Calculated properties

According to DFT-r2SCAN, NaMgBr2Cl (space group Cmcm) has a ⟨V_Bader⟩(Na) of 10.0 Å3, a ⟨V_Bader⟩(Mg) of 5.9 Å3, a ⟨V_Bader⟩(Br) of 36.9 Å3 and a ⟨V_Bader⟩(Cl) of 31.1 Å3.
According to DFT-r2SCAN, Pt12Co6Fe (space group R-3) has a ⟨V_Bader⟩(Fe) of 9.5 Å3, a ⟨V_Bader⟩(Co) of 10.1 Å3 and a ⟨V_Bader⟩(Pt) of 16.4 Å3.
At the DFT-r2SCAN level, Ga3Zn2Ba (space group P6/mmm) shows a ⟨V_Bader⟩(Ba) of 26.2 Å3, a ⟨V_Bader⟩(Zn) of 17.0 Å3 and a ⟨V_Bader⟩(Ga) of 21.2 Å3.
At the DFT-r2SCAN level, BiAg5Y6 (space group Immm) shows a ⟨V_Bader⟩(Y) of 17.5 Å3, a ⟨V_Bader⟩(Ag) of 30.8 Å3 and a ⟨V_Bader⟩(Bi) of 38.3 Å3.